DFT results

cubic pyrochlore AgSbO3 by r²SCAN -> first-order pressure coefficient of the electronic gap 34.1 meV/GPa, theoretical band-gap deformation potential dE_g/d ln V -5.08 eV, theoretical V(∂Eg^dir/∂V) -4.99 eV, bulk modulus 149 GPa
triclinic C18H12CuIN6S2 (space group #2) by r2SCAN+rVV10 -> first-order pressure coefficient of the electronic gap 16.9 meV/GPa, theoretical band-gap deformation potential dE_g/d ln V -0.16 eV, theoretical V(∂Eg^dir/∂V) -0.32 eV, bulk modulus 9.6 GPa
tetragonal Mn4Ho8Ba5O21 (space group #87) by r2SCAN+U (remark: 4f levels left out; 4f moments left out) -> first-order pressure coefficient of the electronic gap -29.5 meV/GPa, theoretical band-gap deformation potential dE_g/d ln V 3.77 eV, theoretical V(∂Eg^dir/∂V) 3.79 eV, logarithmic derivative of the magnetic moment with respect to volume 0.05, bulk modulus 127 GPa
triclinic Mg11Ba6F34 (space group #2) by r²SCAN -> first-order pressure coefficient of the electronic gap 60.4 meV/GPa, theoretical band-gap deformation potential dE_g/d ln V -4.03 eV, theoretical V(∂Eg^dir/∂V) -3.96 eV, bulk modulus 66.7 GPa